* GaPd<sub>2</sub>SbSr (space group P4/nmm): r²SCAN plasma frequency 4.55 eV, rms Fermi velocity 5.49 ×10⁵ m/s, resistivity times mean free path 14.1 ×10⁻¹⁶ Ω m², lowest plasma frequency 4.27 eV, highest plasma frequency 4.69 eV, resistivity times mean free path along best axis 12.7 ×10⁻¹⁶ Ω m²
* LuInS2 (space group R-3m): HSE06 computed least direct gap 2.60 eV
* anatase TiO2 (space group I41/amd), Nb on Ti's site next to Y on Ti's site: HSE06 binding energy (positive if they attract) (Nb_Ti(+1) + Y_Ti(0) → Nb_Ti–Y_Ti(+1)) 0.03 eV, binding energy (positive if they attract) (Nb_Ti(+1) + Y_Ti(-1) → Nb_Ti–Y_Ti(0)) 0.09 eV
* AuBa<sub>2</sub>GaZn<sub>6</sub> (space group C2/m): r²SCAN states at the Fermi level 0.40 per eV per atom
* Ga<sub>2</sub>S<sub>3</sub> (space group Cm): r²SCAN powder d 8.15 pm/V, largest d with pump and harmonic polarised alike 13.6 pm/V, Miller ratio 0.135 pm/V
* F<sub>4</sub>NaTl (space group P6<sub>3</sub>mc): r2SCAN+rVV10 density 6.30 g/cm³, energy above competing phases 34 meV/atom, cohesive energy 3.56 eV/atom
* CaFe<sub>4</sub>Sb<sub>12</sub> skutterudite: r2SCAN+rVV10, corrected for spin-orbit coupling formation energy -0.1 eV/atom
* Fe<sub>4</sub>Ge<sub>2</sub>Lu (space group Pnnm): r²SCAN nearest neighbours (Fe–Fe) 2.39 Å, nearest neighbours (Fe–Ge) 2.41 Å, nearest neighbours (Lu–Ge) 2.94 Å
* BaCo<sub>2</sub>CuF<sub>8</sub> (space group P-1): r2SCAN+U electrons per atom (filled shells, Ba 5p) 5.9, band centre from the valence band top (filled shells, Ba 5p) -10.74 eV, electrons per atom (filled shells, Cu 3d) 9.1, band centre from the valence band top (filled shells, Cu 3d) -1.84 eV, electrons per atom (filled shells, Co 3d) 7.1, band centre from the valence band top (filled shells, Co 3d) -2.41 eV
* Co2Ni2Pt3 (space group C2/m): r²SCAN plasma frequency 5.31 eV, rms Fermi velocity 4.13 ×10⁵ m/s, resistivity times mean free path 9.29 ×10⁻¹⁶ Ω m², lowest plasma frequency 4.71 eV, highest plasma frequency 6.11 eV, resistivity times mean free path along best axis 6.87 ×10⁻¹⁶ Ω m²
* B<sub>2</sub>GeMgN<sub>4</sub> (space group I-42m), pressure: 16 GPa: r²SCAN lowest optical phonon at the zone centre (negative if imaginary) 336.5 cm⁻¹, mean electronic relative permittivity 4.921, long-wavelength refractive index (mean over directions) 2.218, birefringence (extraordinary less ordinary index) 0.097
* CrCu<sub>2</sub>Pd<sub>9</sub> (space group P4/mmm): r²SCAN largest spin moment within a sphere 3.33 μB